First-principles data

[r²SCAN+rVV10] amorphous Si69Zr16Al15 oxide (remark: a learned potential made the glass): harmonic phonon specific heat at 100 K = 0.241 kJ/(kg K), harmonic phonon specific heat at 150 K = 0.377 kJ/(kg K), harmonic phonon specific heat at 200 K = 0.491 kJ/(kg K), harmonic phonon specific heat at 250 K = 0.584 kJ/(kg K), harmonic phonon specific heat at 300 K = 0.661 kJ/(kg K), harmonic phonon specific heat at 400 K = 0.775 kJ/(kg K)
[r²SCAN+rVV10] a-Hf₀.₅₂La₀.₃₇Al₀.₁₁O₁.₇₆ (remark: a learned potential made the glass): harmonic phonon specific heat at 100 K = 0.139 kJ/(kg K), harmonic phonon specific heat at 150 K = 0.201 kJ/(kg K), harmonic phonon specific heat at 200 K = 0.248 kJ/(kg K), harmonic phonon specific heat at 250 K = 0.282 kJ/(kg K), harmonic phonon specific heat at 300 K = 0.306 kJ/(kg K), harmonic phonon specific heat at 400 K = 0.337 kJ/(kg K)